Computed values

At the PBEsol level, Bi₃Sr₂ (C2/m, no. 12) shows a volume of the unit cell of 344.0 Å³ and a number of formula units Z of 2.
According to PBEsol, IrTi₂ (Fd3̄m, no. 227) has a volume of the unit cell (96 atoms) of 1539 Å³ and a volume per atom of 16.03 Å³.